lithium iron silicide LiFeSi (P2₁/m)
functional: DFT-r2SCAN
unit-cell volume: 81.42 Å³
number of formula units Z: 2

aluminum gallium zinc oxide AlGaZnO₄ (R3m)
functional: DFT-PBE
cell volume V (hexagonal axes, Z = 3): 224.7 Å³